compound; space group; system; theory; remark; result
GaSiSbN4; R3; -; TM; doubtful: the cell isn't fully relaxed; electron band mass 0.32 m0
Ti3AsN; Cmcm; -; r²SCAN; -; "absolute value of the nuclear quadrupole coupling constant of nitrogen 0.716 MHz; highest pure quadrupole resonance frequency of nitrogen 0.687 MHz"
Sc6GeSe2S3; C2/m; -; r²SCAN; -; "CIELAB lightness L* 62; CIELAB a* -2; CIE b* -2; C*ab 3"
MgFe4As12; Im-3; -; r²SCAN; -; "electric field gradient (EFG) Vzz at magnesium nuclei 0.00 ×10²¹ V/m²; electric field gradient (EFG) Vzz at iron nuclei 6.71 ×10²¹ V/m²; EFG asymmetry parameter η at the Fe site 0.00; electric field gradient (EFG) Vzz at arsenic nuclei -15.5 ×10²¹ V/m²; EFG asymmetry parameter η at the As site 0.49; absolute value of the nuclear quadrupole coupling constant of arsenic 117 MHz"
NH4AsO2; P21/c; holes; r2SCAN with spin–orbit coupling; -; "thermopower S with 1e+18 carriers/cm³ at 600 K 759 μV/K; thermopower S with 1e+19 carriers/cm³ at 600 K 560 μV/K; thermopower S with 1e+20 carriers/cm³ at 600 K 362 μV/K; thermopower S with 1e+21 carriers/cm³ at 600 K 167 μV/K"
CuCoCr4S8; F-43m; -; r²SCAN; -; "C11 144 GPa; C12 68.0 GPa; C44 41.9 GPa"
Ca3Pd2Sn3; C2/m; -; r²SCAN; -; "electric field gradient (EFG) Vzz at palladium nuclei 14.5 ×10²¹ V/m²; EFG asymmetry parameter η at the Pd site 0.49; absolute value of the nuclear quadrupole coupling constant of palladium 232 MHz; highest pure quadrupole resonance frequency of palladium 66.7 MHz"
Zr3RhPd2Zn3; P-62m; -; r²SCAN; -; "σ_abs/V for a small spherical nanoparticle in water at λ = 400–700 nm 13 μm²/μm³; σ_abs/V for a small spherical nanoparticle in water at λ = 700–1350 nm 6.6 μm²/μm³"
GeSi2O6; C2/c; Ge-site Al; DD-RSH-CAM; further charges may be stable; "(1-/0) thermodynamic transition level above the valence band edge 3.42 eV; (1-/0) thermodynamic transition level below the conduction band edge 6.41 eV"
Co7Al3; C2/m; -; r²SCAN; -; "N_3d(EF) of Co in states/(eV·Co atom) 0.58; N_3p(EF) of Al in states/(eV·Al atom) 0.18"
SrCu2GeS4; Pmn21; -; r²SCAN; -; "effective hole mass parallel to b 0.69 m0; mh* (∥ c) 1.8 m0; a-axis hole effective mass 2.1 m0"
MgCdGe2P4; I-4; -; r2SCAN+rVV10; -; max. principal κL (300 K, BTE, r2SCAN) 13.88 W/m·K
Hf7TiO16; P1; -; r²SCAN; -; "highest linear electro-optical (Pockels) coefficient 10.7 pm/V; maximum n³r 113 pm/V; max. EO figure of merit n³r/εr (εr parallel to the field) 4.05 pm/V"
C2N2S2Se; Pnma; under 0.5 GPa pressure; rVV10; -; electron band mass 0.73 m0
NiCuAl; P63/mmc; -; r²SCAN; -; DOS at EF 0.40 per eV per atom
ScTaFe2; Fm-3m; -; r²SCAN; -; "number of 3d electrons per scandium atom in filled states 2.0; centroid of the occupied Sc 3d PDOS (EF = 0) -2.14 eV; number of 5d electrons per tantalum atom in filled states 4.1; centroid of the occupied Ta 5d PDOS (EF = 0) -2.36 eV; number of 3d electrons per iron atom in filled states 6.9; centroid of the occupied Fe 3d PDOS (EF = 0) -1.64 eV"